TASK gives GaAlN2 (space group P4/nmm) (+1.6% biaxial strain in the (001) plane) a calculated Eg^dir of 3.474 eV.